r2SCAN gives ditellurium pentoxide (Te2O5) (P21) (remark: signs depend on the cell's orientation) an electrooptic constant r22 of 5.04 pm/V, an electrooptic constant r43 of 4.63 pm/V, an electrooptic constant r32 of 4.00 pm/V, an electrooptic constant r41 of -2.64 pm/V, an electrooptic constant r63 of -1.82 pm/V and an electrooptic constant r52 of -1.44 pm/V.
r2SCAN predicts that YZrF7 (P21) (remark: signs depend on the cell's orientation) has an electrooptic constant r63 of -0.03 pm/V and an electrooptic constant r61 of 0.01 pm/V.
r²SCAN and r²SCAN+rVV10 gives Li2SnSe3 (Cc) (remark: signs depend on the cell's orientation) an electrooptic constant r51 of 0.84 pm/V, an electrooptic constant r23 of 0.59 pm/V, an electrooptic constant r31 of -0.46 pm/V and an electrooptic constant r62 of 0.36 pm/V.
r²SCAN and r²SCAN+rVV10 predicts that BaAg2SnTeS3 (P1) (remark: signs depend on the cell's orientation) has an electrooptic constant r41 of 1.60 pm/V, an electrooptic constant r21 of -1.42 pm/V, an electrooptic constant r32 of -1.12 pm/V, an electrooptic constant r11 of -0.52 pm/V, an electrooptic constant r61 of 0.17 pm/V and an electrooptic constant r63 of 0.06 pm/V.
r²SCAN and r²SCAN+rVV10 gives TeSe4 (Cc) (remark: signs depend on the cell's orientation) an electrooptic constant r33 of 23.1 pm/V, an electrooptic constant r53 of -14.9 pm/V, an electrooptic constant r11 of -14.2 pm/V, an electrooptic constant r31 of -13.8 pm/V, an electrooptic constant r62 of -8.43 pm/V and an electrooptic constant r13 of -6.81 pm/V.
r²SCAN and r²SCAN+rVV10 predicts that BaCu2SnSeS3 (P1) (remark: signs depend on the cell's orientation) has an electrooptic constant r22 of 7.03 pm/V, an electrooptic constant r43 of -6.73 pm/V, an electrooptic constant r32 of -5.93 pm/V, an electrooptic constant r11 of -4.40 pm/V, an electrooptic constant r21 of 4.39 pm/V and an electrooptic constant r62 of 3.71 pm/V.
r2SCAN gives strontium trisulfide (SrS3) (P-421m) (remark: signs depend on the cell's orientation) an electrooptic constant r41 of 0.89 pm/V and an electrooptic constant r63 of 0.79 pm/V.
r2SCAN gives SrHfSi2O7 (C2) (remark: signs depend on the cell's orientation) an electrooptic constant r41 of 2.07 pm/V, an electrooptic constant r43 of -1.59 pm/V, an electrooptic constant r32 of -1.33 pm/V, an electrooptic constant r22 of 0.93 pm/V, an electrooptic constant r52 of 0.79 pm/V and an electrooptic constant r63 of 0.61 pm/V.
r2SCAN predicts that CaSiAs2 (I-42d) (remark: signs depend on the cell's orientation) has an electrooptic constant r63 of -7.04 pm/V and an electrooptic constant r41 of -1.68 pm/V.
r²SCAN and r²SCAN+rVV10 predicts that GeSe2 (Fdd2) (remark: signs depend on the cell's orientation) has an electrooptic constant r51 of 6.65 pm/V, an electrooptic constant r13 of 4.67 pm/V, an electrooptic constant r33 of 2.67 pm/V, an electrooptic constant r23 of -2.53 pm/V and an electrooptic constant r42 of -2.42 pm/V.
r2SCAN gives MgHfWO6 (P42nm) (remark: signs depend on the cell's orientation) an electrooptic constant r33 of -5.68 pm/V, an electrooptic constant r13 of 1.33 pm/V and an electrooptic constant r51 of 1.11 pm/V.
r²SCAN and r²SCAN+rVV10 predicts that Ag3VS4 (P-43m) (remark: signs depend on the cell's orientation) has an electrooptic constant r41 of -0.38 pm/V.
r2SCAN gives BaAg2SiS4 (I222) (remark: signs depend on the cell's orientation) an electrooptic constant r52 of 3.29 pm/V, an electrooptic constant r41 of 2.83 pm/V and an electrooptic constant r63 of 2.15 pm/V.
r²SCAN and r²SCAN+rVV10 predicts that MgIn2Te2Se2 (C2) (remark: signs depend on the cell's orientation) has an electrooptic constant r63 of 0.47 pm/V and an electrooptic constant r22 of 0.10 pm/V.
r2SCAN gives MgSc2HfO6 (R3) (remark: signs depend on the cell's orientation) an electrooptic constant r33 of 2.22 pm/V, an electrooptic constant r11 of -1.76 pm/V, an electrooptic constant r22 of -1.40 pm/V, an electrooptic constant r13 of -1.25 pm/V, an electrooptic constant r51 of -1.14 pm/V and an electrooptic constant r41 of -0.16 pm/V.
r2SCAN gives lithium closo-decaborate (Li2B10H10) (P6422) (remark: signs depend on the cell's orientation) an electrooptic constant r41 of 0.03 pm/V.
r2SCAN gives YTa(PO4)2(SO4) (Cc) (remark: signs depend on the cell's orientation) an electrooptic constant r11 of -2.85 pm/V, an electrooptic constant r33 of 1.67 pm/V, an electrooptic constant r21 of 1.24 pm/V, an electrooptic constant r23 of -1.17 pm/V, an electrooptic constant r42 of -0.83 pm/V and an electrooptic constant r13 of -0.68 pm/V.
r2SCAN predicts that Li2VO2(PO4) (Pna21) (remark: signs depend on the cell's orientation) has an electrooptic constant r42 of 2.37 pm/V, an electrooptic constant r23 of 2.09 pm/V, an electrooptic constant r13 of -1.78 pm/V, an electrooptic constant r51 of -1.71 pm/V and an electrooptic constant r33 of 0.96 pm/V.
r2SCAN predicts that lithium zinc phosphide (LiZnP) (F-43m) (remark: signs depend on the cell's orientation) has an electrooptic constant r41 of 3.77 pm/V.
r²SCAN and r²SCAN+rVV10 gives SiNF (Pmn21) (remark: signs depend on the cell's orientation) an electrooptic constant r13 of 0.95 pm/V, an electrooptic constant r51 of 0.72 pm/V, an electrooptic constant r23 of 0.12 pm/V and an electrooptic constant r42 of -0.11 pm/V.
r2SCAN predicts that Al2SiSe (I-42d) (remark: signs depend on the cell's orientation) has an electrooptic constant r63 of 2.11 pm/V and an electrooptic constant r41 of 1.77 pm/V.
r²SCAN and r²SCAN+rVV10 gives ordered SnSe0.5S0.5 (Pmn21) (remark: signs depend on the cell's orientation) an electrooptic constant r33 of -3.75 pm/V, an electrooptic constant r51 of -2.36 pm/V, an electrooptic constant r13 of -2.20 pm/V, an electrooptic constant r23 of 0.76 pm/V and an electrooptic constant r42 of -0.76 pm/V.
r²SCAN and r²SCAN+rVV10 predicts that ordered In0.5Al0.5Sb (P-4m2) (remark: signs depend on the cell's orientation) has an electrooptic constant r51 of 3.32 pm/V and an electrooptic constant r13 of 2.88 pm/V.
r²SCAN and r²SCAN+rVV10 gives C14H20Cl2N2Na2O7S2 (C2) (remark: signs depend on the cell's orientation) an electrooptic constant r52 of -0.03 pm/V and an electrooptic constant r12 of 0.03 pm/V.